DFT results

Q: What does r2SCAN give for Ti3Nb3Ge2Si (No. 189) (remark: metallic, and in good metals electrons carry most of the heat)?
A: The bulk over shear modulus is 1.92, the longitudinal sound speed is 6.57 km/s, the transverse sound speed is 3.64 km/s, the mean sound speed is 4.06 km/s, the Debye temperature is 477 K and the minimum lattice thermal conductivity is 1.2 W/(m K).

Q: What does r2SCAN give for Y3Mg3Rh2Ga (No. 189) (remark: metallic, and in good metals electrons carry most of the heat)?
A: The bulk over shear modulus is 3.10, the longitudinal sound speed is 4.51 km/s, the transverse sound speed is 2.14 km/s, the mean sound speed is 2.41 km/s, the Debye temperature is 259 K and the minimum lattice thermal conductivity is 0.64 W/(m K).

Task: estimate the r2SCAN result for Ti2FeSi2 (No. 12) (remark: metallic, and in good metals electrons carry most of the heat).
Answer: bulk over shear modulus 1.51, longitudinal sound speed 7.54 km/s, transverse sound speed 4.47 km/s, mean sound speed 4.96 km/s, Debye temperature 613 K and minimum lattice thermal conductivity 1.6 W/(m K)

Q: What does r2SCAN give for LiScGeO4 (No. 62)?
A: The bulk over shear modulus is 1.66, the longitudinal sound speed is 6.89 km/s, the transverse sound speed is 3.98 km/s, the mean sound speed is 4.42 km/s, the Debye temperature is 586 K and the minimum lattice thermal conductivity is 1.6 W/(m K).

Task: estimate the r²SCAN+U result for Sr6ScCr(BO3)6 (R-3).
Answer: bulk over shear modulus 1.83, longitudinal sound speed 6.28 km/s, transverse sound speed 3.53 km/s, mean sound speed 3.93 km/s, Debye temperature 512 K and minimum lattice thermal conductivity 1.4 W/(m K)

Q: What does r2SCAN give for CuMgCr4Se8 (F-43m) (remark: metallic, and in good metals electrons carry most of the heat)?
A: The bulk over shear modulus is 3.27, the longitudinal sound speed is 4.46 km/s, the transverse sound speed is 2.08 km/s, the mean sound speed is 2.34 km/s, the Debye temperature is 253 K and the minimum lattice thermal conductivity is 0.63 W/(m K).

Q: What does r²SCAN+rVV10 give for PbSe2 (No. 140)?
A: The bulk over shear modulus is 2.42, the longitudinal sound speed is 3.33 km/s, the transverse sound speed is 1.72 km/s, the mean sound speed is 1.93 km/s, the Debye temperature is 192 K and the minimum lattice thermal conductivity is 0.42 W/(m K).

Q: What does r2SCAN give for Ca2CuGa3Al4 (No. 115) (remark: metallic, and in good metals electrons carry most of the heat)?
A: The bulk over shear modulus is 1.82, the longitudinal sound speed is 5.49 km/s, the transverse sound speed is 3.09 km/s, the mean sound speed is 3.44 km/s, the Debye temperature is 382 K and the minimum lattice thermal conductivity is 0.90 W/(m K).

Task: estimate the r2SCAN result for Nb4GeC3 (No. 194) (remark: metallic, and in good metals electrons carry most of the heat).
Answer: bulk over shear modulus 1.80, longitudinal sound speed 7.30 km/s, transverse sound speed 4.12 km/s, mean sound speed 4.58 km/s, Debye temperature 583 K and minimum lattice thermal conductivity 1.6 W/(m K)

Task: estimate the r2SCAN result for Ca3Zn2Al7 (No. 166) (remark: metallic, and in good metals electrons carry most of the heat).
Answer: bulk over shear modulus 1.40, longitudinal sound speed 6.45 km/s, transverse sound speed 3.90 km/s, mean sound speed 4.31 km/s, Debye temperature 475 K and minimum lattice thermal conductivity 1.1 W/(m K)

Task: estimate the r2SCAN result for BiPt3O6 (No. 65) (remark: metallic, and in good metals electrons carry most of the heat).
Answer: bulk over shear modulus 3.57, longitudinal sound speed 4.94 km/s, transverse sound speed 2.23 km/s, mean sound speed 2.51 km/s, Debye temperature 321 K and minimum lattice thermal conductivity 0.96 W/(m K)

Task: estimate the r2SCAN result for SrCa2Si6 (No. 12) (remark: metallic, and in good metals electrons carry most of the heat).
Answer: bulk over shear modulus 1.63, longitudinal sound speed 6.42 km/s, transverse sound speed 3.72 km/s, mean sound speed 4.13 km/s, Debye temperature 438 K and minimum lattice thermal conductivity 0.98 W/(m K)

Q: What does r2SCAN give for Mg4MnS5 (No. 12)?
A: The bulk over shear modulus is 1.47, the longitudinal sound speed is 7.23 km/s, the transverse sound speed is 4.32 km/s, the mean sound speed is 4.78 km/s, the Debye temperature is 547 K and the minimum lattice thermal conductivity is 1.3 W/(m K).

Task: estimate the r2SCAN result for Ti12PtAl3 (No. 123) (remark: metallic, and in good metals electrons carry most of the heat).
Answer: bulk over shear modulus 2.39, longitudinal sound speed 5.80 km/s, transverse sound speed 3.00 km/s, mean sound speed 3.36 km/s, Debye temperature 394 K and minimum lattice thermal conductivity 1.0 W/(m K)

Q: What does r2SCAN give for Mo2RhB2 (Immm) (remark: metallic, and in good metals electrons carry most of the heat)?
A: The bulk over shear modulus is 1.85, the longitudinal sound speed is 7.52 km/s, the transverse sound speed is 4.22 km/s, the mean sound speed is 4.69 km/s, the Debye temperature is 626 K and the minimum lattice thermal conductivity is 1.8 W/(m K).

Task: estimate the r2SCAN result for La2TaRh3As4 (No. 115) (remark: metallic, and in good metals electrons carry most of the heat).
Answer: bulk over shear modulus 3.51, longitudinal sound speed 4.50 km/s, transverse sound speed 2.05 km/s, mean sound speed 2.31 km/s, Debye temperature 256 K and minimum lattice thermal conductivity 0.67 W/(m K)